[r²SCAN] K2Mg2PoO6 [C2/m]: E_hull = 0.0 meV/atom, cohesive energy per atom = 4.11 eV/atom, mass per unit volume = 4.49 g/cc, formation energy with SOC = -1.835 eV/atom
[r2SCANh] orthorhombic TiTeO4 [Pnna]: cell volume per atom = 13 Å³/atom